Simulation summary

1. Al5 As3 Sb2 [Cm]: PET-MAD-S 1.6 (machine-learned potential) unit cell volume 508.4 Å³, number of formula units Z 2